| Crystal | Space group | System | Theory | Computed Eg [eV] |
|---|---|---|---|---|
| WNb2TaP4 | Pmm2 | - | OFR2 | 0.0 |
| La5P4Te | Immm | - | r²SCAN+rVV10 | 0.0 |
| Mg4STe3 | Cm | +1% biaxial strain in the (001) plane | PBEsol+D3(BJ) | 1.9 |
| Rb4ClF3 | Cmmm | - | HSE06 | 6.7 |
| Tl2O | R-3m | - | HSE06 | 1.0 |
| Pu2SrCs2O7 | I4/mmm | - | HSE06 | 2.4 |
| Ag2KPSe4 | I-42m | - | r²SCAN+rVV10 | 0.7 |
| NbInBaO5 | C2/c | - | HSE06 | 4.1 |